Compound	Symmetry	Case	Theory	Remark	Result
amorphous Zn29In27Ge23Sn21 oxide	-	-	r²SCAN with HSE06's shift	a learned potential made the glass	refractive index (633 nm) 2.004
Cu2NiO3	Pmmn	-	HSE	-	largest magnitude of the magnetisation integrated over one Ni-centred atomic sphere 1.68 μ_B; largest magnitude of the magnetisation integrated over one Cu-centred atomic sphere 0.70 μ_B; largest magnitude of the magnetisation integrated over one O-centred atomic sphere 0.12 μ_B
V5Mo6Mn	Immm	-	r²SCAN	-	magnetic moment 0.04 μ_B/atom
MoRh2Zn	P4/mmm	-	r²SCAN	-	SC gap 0.20 meV; relative width of the superconducting gap distribution 160 %; London magnetic penetration depth 37 nm; coherence length in the superconducting state 450 nm; phonon-enhanced Sommerfeld coefficient 8.0 mJ/(K² mol of formula units); total DOS at the Fermi level (both spins) 0.57 per eV per atom
GaNbI8(0 1 0) surface	C2/m	-	r²SCAN+U	-	surface energy 0.04 J/m^2
C2H2AgN7O4	P212121	-	r²SCAN+rVV10	-	⟨V_Bader⟩(Ag) 20.6 Å³; ⟨V_Bader⟩(C) 10.0 Å³; ⟨V_Bader⟩(O) 14.8 Å³; ⟨V_Bader⟩(N) 9.3 Å³; ⟨V_Bader⟩(H) 4.5 Å³
amorphous W0.79N0.21	-	-	r²SCAN	a learned potential made the glass; some cells are partly ordered	electrical resistivity at 300 K from the Kubo-Greenwood formula 171 μΩ-cm
Sr6MgPd	Amm2	-	r²SCAN	-	Drude plasma frequency 2.12 eV; root-mean-square Fermi velocity 3.27 ×10⁵ m/s; ρλ 38.2 ×10⁻¹⁶ Ω m²; lowest plasma frequency ωp 1.88 eV; maximum plasma frequency 2.34 eV; resistivity–mean free path product along the best axis 32.2 ×10⁻¹⁶ Ω m²
CuAsS	R-3m	-	r²SCAN+rVV10	-	resistivity × MFP, worst axis 24.1 ×10⁻¹⁶ Ω m²
YAgSn	P-6m2	-	GGA-PBEsol	-	bulk elastic modulus 80 GPa
InGa2	I4/mmm	-	r²SCAN	-	In 5s projected DOS at the Fermi level (states/eV per In atom) 0.13; In 5p projected DOS at the Fermi level (states/eV per In atom) 0.22; Ga 4s projected DOS at the Fermi level (states/eV per Ga atom) 0.11; Ga 4p projected DOS at the Fermi level (states/eV per Ga atom) 0.27
Ni2Pd3Cu	P4mm	-	PBEsol+DMFT at 600 K with a fixed double counting	-	share of the density of states projected onto magnetic ions at the poorer gap edge in dynamical mean-field theory (0 if there is no gap or a wide band sets it) 0.00 %
Hf2Nb4In3C3	C2/c	-	r²SCAN	-	Hf 5d projected DOS at the Fermi level (states/eV per Hf atom) 0.35; Nb 4d projected DOS at the Fermi level (states/eV per Nb atom) 0.60; In 5s projected DOS at the Fermi level (states/eV per In atom) 0.010; In 5p projected DOS at the Fermi level (states/eV per In atom) 0.14; C 2p projected DOS at the Fermi level (states/eV per C atom) 0.061
MgCoS2	P2_1/c	-	r²SCAN+rVV10	-	calculated Eg (direct) 1.18 eV
FeAu3	Pmmn	-	GGA-PBEsol	-	bulk elastic modulus 173 GPa
C16H24AgKN4O12	I4/m	p-type conduction	r²SCAN with spin–orbit coupling	The holes are so heavy that they may hop rather than move in bands, which the calculation assumes	peak τ-scaled power factor σS²/τ at 300 K 2.6 ×10¹⁰ W/(m K² s); peak τ-scaled power factor σS²/τ at 600 K 2.3 ×10¹⁰ W/(m K² s); peak τ-scaled power factor σS²/τ at 900 K 2.7 ×10¹⁰ W/(m K² s)